Q: What does PBEsol+DMFT give for V5Se2S2 (#12)?
A: The electronic specific-heat coefficient γ is 21.753 mJ/(mol K²).

Q: What does PBEsol+DMFT at 600 K with a fixed double counting give for Ti3VNi2 (#227) (double counting: fixed, bands: pbesol, kelvin: 600)?
A: The proportion of states on the magnetic ions at the poorer edge of the DMFT band gap, defined as 0 if the gap is absent or set by a broad band is 0.00 % and the electronic heat capacity coefficient by DMFT is 25.2 mJ/(mol K²).

Task: estimate the r2SCAN result for Fe4Pd5 (#139).
Answer: energy above the convex hull 43 meV per atom, cohesive energy per atom 4.44 eV/atom, total density of states (TDOS) at E_F 0.89 per eV per atom, unrenormalised electronic heat capacity coefficient 18.90 mJ/(mol K²) and mass per unit volume 10.02 g cm⁻³

Task: estimate the r2SCAN result for Ba2YInO5 (Cmc21).
Answer: 50 K vibrational entropy 24.3 J/(mol K), 100 K vibrational entropy 73.8 J/(mol K), 200 K vibrational entropy 167.4 J/(mol K), 298 K vibrational entropy 239.4 J/(mol K), 600 K vibrational entropy 384.3 J/(mol K) and 1000 K vibrational entropy 495.9 J/(mol K)

Task: estimate the r2SCAN result for Fe8As (#139).
Answer: energy above the convex hull 84 meV per atom, cohesive energy per atom 4.42 eV/atom, total density of states (TDOS) at E_F 0.61 per eV per atom, unrenormalised electronic heat capacity coefficient 13.05 mJ/(mol K²) and mass per unit volume 7.91 g cm⁻³

Q: What does PET-OMAD-S (machine-learned potential) give for Sc2RuIr (#123)?
A: The entropy S at T = 298.15 K is 123.12 J/(mol K).

Task: estimate the r2SCAN result for SrAg2Au (#63).
Answer: energy above the convex hull 35 meV per atom, cohesive energy per atom 3.14 eV/atom, total density of states (TDOS) at E_F 0.31 per eV per atom, unrenormalised electronic heat capacity coefficient 2.92 mJ/(mol K²), mass per unit volume 9.02 g cm⁻³ and SOC-corrected formation energy -0.393 eV/atom

Task: estimate the PBEsol+DMFT result for gamma′-TiNi3.
Answer: electronic specific-heat coefficient γ 3.544 mJ/(mol K²)

Q: What does r2SCAN give for Mg2TiRh5B2 (#127)?
A: The energy above the convex hull is 2 meV per atom, the cohesive energy per atom is 5.46 eV/atom, the total density of states (TDOS) at E_F is 0.23 per eV per atom, the unrenormalised electronic heat capacity coefficient is 5.4 mJ/(mol K²) and the mass per unit volume is 8.12 g cm⁻³.

Q: What does r2SCAN give for Ni-doped CuSn (Ni on 4/10 Cu sites)?
A: The ΔV/V on formation from the elements is -7.54 %, the enthalpy of formation from the elements is -0.150 eV/atom and the energy above competing phases is -0.0097 eV/atom.

Task: estimate the r²SCAN+rVV10 result for glassy silicon-carbon-oxygen (87 at.% Si, 6 at.% C and 7 at.% O, mass density 2.470 g cm⁻³) (remark: a learned potential made the glass).
Answer: phonon entropy S_ph (T = 300 K) 2.29 k_B per atom and zero-point vibrational energy 67.5 meV per atom

Q: What does r2SCAN give for SrCa2Ga2 (#12)?
A: The energy above the convex hull is 68 meV per atom, the cohesive energy per atom is 2.71 eV/atom, the total density of states (TDOS) at E_F is 0.56 per eV per atom, the unrenormalised electronic heat capacity coefficient is 6.60 mJ/(mol K²) and the mass per unit volume is 3.18 g cm⁻³.

Q: What does r2SCAN give for Mg8Rh2Ag (#12)?
A: The energy above the convex hull is 18 meV per atom, the cohesive energy per atom is 2.77 eV/atom, the total density of states (TDOS) at E_F is 0.32 per eV per atom, the unrenormalised electronic heat capacity coefficient is 8.4 mJ/(mol K²) and the mass per unit volume is 4.21 g cm⁻³.

Task: estimate the PBEsol+DMFT result for the (100) surface plane of SrLaNiO4 (#107) (t_film = 3.8 Å).
Answer: electronic specific-heat coefficient γ 60.893 mJ/(mol K²)

Task: estimate the r2SCAN result for ilmenite NaSbO3 (R-3).
Answer: 50 K vibrational entropy 5.5 J/(mol K), 100 K vibrational entropy 22.5 J/(mol K), 200 K vibrational entropy 60.5 J/(mol K), 298 K vibrational entropy 94.5 J/(mol K), 600 K vibrational entropy 168.5 J/(mol K) and 1000 K vibrational entropy 229.5 J/(mol K)

Task: estimate the PBEsol+DMFT result for La2CoIr3B4C2 (#115).
Answer: electronic specific-heat coefficient γ 17.28 mJ/(mol K²)